DFT results

compound, space group, case, functional, remark, result
orthorhombic CrBa3N4, #62, -, r²SCAN shifted to the HSE06 gap, -, RI at 589 nm (along a) 2.74; refractive index nb at 589 nm 2.75; refractive index along the c axis at 589 nm 2.71
amorphous Ge44Si23Te20Se13, -, -, r²SCAN+rVV10, a learned potential made the glass; this method failed its lab check; its conductivities tend to be low, thermal conductivity at 600 K from Allen-Feldman theory 0.215 W/(m K)
orthorhombic Zn11Au4Ag9, #65, -, DFT-r2SCAN, -, calculated E_gap 0.0 eV
triclinic CuPtGe24Si32P6, #1, -, DFT-r2SCAN, -, E_form 0.0 eV atom⁻¹
hexagonal Mg6YCa2, #191, -, DFT-r2SCAN, -, nearest-neighbour spacing d(Mg–Mg) 3.01 Å; minimum yttrium–magnesium bond distance d_min 3.48 Å; nearest-neighbour spacing d(Ca–Ca) 3.49 Å
tetragonal AlZr2Sc, #139, -, DFT-r2SCAN, -, E_form -0.3 eV atom⁻¹
triclinic C11H12N4, #2, -, r²SCAN+rVV10 shifted to the HSE06 gap, -, direct absorption onset at α = 1 μm⁻¹ 3.00 eV; calculated absorption onset relative to the band gap 0.03 eV; direct absorption onset at α = 10 μm⁻¹ 3.15 eV; α_dir(589 nm) 0.00 per μm; theoretical maximum power conversion efficiency of a 0.5 μm thick solar cell from direct absorption 4.5 %
cubic CuPt7, #225, -, DFT-PBEsol, -, DOS within ~0.2 eV of EF 1.179 states/eV per atom
B33 NiHf, #63, "partner: GaN(10-10), face: (0 0 1)", r²SCAN+rVV10 with HSE06's edges, -, r2SCAN+rVV10 n-type SBH with GaN(10−10) using band edges from HSE06 1.01 eV; r2SCAN+rVV10 p-type SBH with GaN(10−10) using band edges from HSE06 2.24 eV
monoclinic Sn2Ca3Si4O14, #15, -, DFT-HSE06, -, calculated E_gap 4.3 eV
Rh2In3Sn, Fmm2, -, DFT-PBEsol, doubtful, energy relative to the composition-weighted average of RhSn2 and RhIn2 in their I4/mcm forms -5.070 meV atom⁻¹
tetragonal InCo2MnN, #123, uniaxial strain ε = -1.6% along [001], DFT-PBEsol, -, ΔE vs. the undeformed cell 1.208 meV atom⁻¹; axial stress under uniaxial loading (tensile positive) -1.400 GPa
trigonal Cd2MgAs2, #164, -, r²SCAN + spin-orbit coupling, -, energy separation of the spin-split valence bands 0.00 meV; valence-band spin-splitting coefficient α 0.00 eV Å; energy separation of the spin-split conduction bands 0.00 meV; conduction band spin splitting parameter αc 0.00 eV Å
monoclinic AlNaAs2O7, #14, -, DFT-r2SCAN, -, Al 3p electron count per atom (filled states) 0.7; occupied Al 3p band centre relative to the VBM -4.64 eV; As 4s electron count per atom (filled states) 0.5; occupied As 4s band centre relative to the VBM -8.96 eV; As 4p electron count per atom (filled states) 1.2; occupied As 4p band centre relative to the VBM -5.06 eV
Cr (110) (Im-3m)/BeS (110) (F-43m) stack, -, -, r²SCAN+rVV10 with HSE06 band edges, this method failed a lab check: a barrier's change between two metals on one substrate, Schottky barrier height for electrons 1.03 eV; Schottky barrier height for holes 3.05 eV
monoclinic V5Ti3O16, #8, -, r²SCAN+U, -, highest magnetic moment on any atom 0.85 μB; magnetisation μ0M 0.22 T; FM stabilisation energy against the most favourable competing order 3 meV per magnetic atom
amorphous TeO2, -, "Cl on O's site, mean over sites", DFT-HSE06, this method failed its lab check; a learned potential made the glass; the carrier often lies away from the defect, E(0/-1) - E_VBM 2.05 eV; E_CBM - E(0/-1) 1.87 eV; E(+1/-1) - E_VBM 2.40 eV; E_CBM - E(+1/-1) 1.53 eV
monoclinic Zn6Cd2SeSTe6, #8, -, SevenNet-l3i5 (machine-learned potential), -, E_form -0.5 eV atom⁻¹
hexagonal AuYGe(0001) slab, #186, Au termination above Ge, DFT-r2SCAN, -, vacuum work function 5.0 eV
monoclinic Li4S3OH4, #6, -, DFT-PBEsol, -, directional harmonic mean hole mass ⟨1/mh*⟩⁻¹ 0.867 m0; highest zone-center phonon frequency of the computed cell 3589 cm-1
monoclinic WSr4N4Cl2, #11, -, DFT-r2SCAN, -, ⟨V_Bader⟩(Sr) 18.9 Å^3; ⟨V_Bader⟩(W) 12.1 Å^3; ⟨V_Bader⟩(N) 19.3 Å^3; ⟨V_Bader⟩(Cl) 35.7 Å^3
Cu2GeO3, Cc, electrons, r²SCAN + spin-orbit coupling, "The undoped crystal's own electrons and holes change the coefficient by 10 μV/K or more up to 10¹⁸ per cm³ at 300 K, up to 10¹⁹ at 600 K and up to 10²⁰ at 900 K, and the second set's often at heavier doping and lower temperature too. Those values hang on the gap, and on giving electrons and holes the same relaxation time. r2SCAN usually makes a gap too narrow. HSE06 gives these bands a gap of 1.53 eV", "Seebeck coefficient (1e+18 cm⁻³ doping, 900 K) -200 μV K⁻¹; Seebeck coefficient (1e+19 cm⁻³ doping, 900 K) -201 μV K⁻¹; Seebeck coefficient (1e+20 cm⁻³ doping, 900 K) -182 μV K⁻¹; Seebeck coefficient (1e+21 cm⁻³ doping, 900 K) -63 μV K⁻¹"
orthorhombic ordered MnGa0.25Al0.75, #47, opposite spins on successive (100) layers, MVS, -, calculated E_gap 0.0 eV
triclinic SnRb2Te3, #2, -, r²SCAN+rVV10, -, E_form -0.8 eV atom⁻¹